{"compound": "monoclinic CoCu4", "space_group": "C2/m, no. 12", "method": "MS-B86bl", "remark": "another spin order may be lower", "total magnetic moment [μB/formula unit]": 1.75}
{"compound": "La12Co6In", "space_group": "Im-3", "method": "r²SCAN", "magnetic moment per formula unit [μB]": 0.67}
{"compound": "monoclinic Sr3LuHfO5N", "space_group": "Cc, no. 9", "method": "r²SCAN", "net moment per formula unit [μB]": 0.00}
{"compound": "orthorhombic FeO(OH) (iron(III) oxide-hydroxide)", "space_group": "Fdd2, no. 43", "method": "r²SCAN", "total spin moment per formula unit [μB]": 0.00}